Simulation summary

We ran DFT (r2SCAN) on Zr8C3Bi2N3 (space group #164) and found that its volume per atom is 15.4 Å^3/atom. We ran HSE06+BSE on trirutile zinc tantalate (+1.5% uniaxial strain along [001]) and found that its RI at 589 nm (incl. excitons) is 2.379. When crystalline WZrN2 on amorphous HfO2 with 4.5 O/nm² between them is calculated with DFT (r2SCAN) (remark: a learned potential made the glass), the Φ_m of the separated electrode is 5.388 eV. When Sc6GeS5 (space group #12) is calculated with DFT (r2SCAN) (remark: metallic, and in good metals electrons carry most of the heat), the Pugh's ratio B/G is 1.60, the longitudinal sound velocity is 6.90 km s⁻¹, the shear wave velocity is 4.03 km s⁻¹, the Debye velocity is 4.47 km s⁻¹, the Debye temperature T_D is 505 K and the κ_L,min is 1.2 W/m-K. We ran r2SCAN+rVV10 on Sr3AlP3 (space group Pnma) (at 300 K) and found that its third- to second-order force ratio F_3/F_2 in percent at classical thermal displacements is 18, its four-phonon scattering as a percentage of all scattering of heat-carrying phonons is 4 and its coherences' conductivity κ_C as a percentage of total lattice thermal conductivity is 7. We ran rSCAN on Ga6AlAsSb6 (space group #160) and found that its calculated electronic band gap is 0.00 eV. When Ca2Bi2Se5 (space group #164) (at 600 K) is calculated with r2SCAN+rVV10, the median phonon mean free path for heat conduction is 11 nm, the median speed of heat-carrying phonons is 1.6 km s⁻¹ and the median lifetime of heat-carrying phonons is 6.3 ps. When NiZn3 (space group #139) is calculated with DFT (r2SCAN), the magnetization M is 0.00 μB/atom.